Calculated properties

O8 Ti3 W1 (Immm, No. 71), (001) biaxial strain, ε = +1.2% by MACE-MPA-0 (machine-learned potential) => volume 11.3 Å^3/atom